| crystal | symmetry | method | average distance from the Cu site to its first coordination shell [Å] |
|---|---|---|---|
| Cu3BiSe4 | C2/m | PBEsol | 2.515 |